Calculated properties

half-Heusler PtScSb | AMSET without the carriers' screening of phonons (r2SCAN's bands fitted to HSE06's, with spin-orbit coupling) | AMSET hole drift mobility at room temperature: 530 cm²/Vs | AMSET power factor S²σ at optimal hole doping at room temperature: 25.1 μW/(cm K²) | AMSET thermopower at room temperature for 10¹⁹ cm⁻³ hole doping: 229 μV/K | maximum p-type thermoelectric figure of merit at room temperature (assumed κL): 0.53 | AMSET hole mobility along the second-best axis at room temperature: 530 cm²/Vs | polar optical phonon scattering rate of holes in the pure crystal at room temperature: 9.9 per ps